DFT results

crystal; space group; method; result
Zn2GeF8; #12; r2SCAN meta-GGA; "conduction-band density-of-states effective mass 0.49 mₑ; NC (300 K) 8.5e+18 per cm³; energy difference between the first and second conduction bands 3.56 eV; effective mass of a hole (m*h) 3.2 mₑ; density-of-states mass md* for holes 18 mₑ; Nv at 300 K 1.9e+21 per cm³"
chalcocyanite (copper(II) sulfate); -; r2SCAN meta-GGA; "conduction-band density-of-states effective mass 5.5 mₑ; NC (300 K) 3.2e+20 per cm³; energy of the next same-spin conduction band above the lowest conduction band 0.03 eV; effective mass of a hole (m*h) 5.5 mₑ; density-of-states mass md* for holes 9.8 mₑ; Nv at 300 K 7.7e+20 per cm³"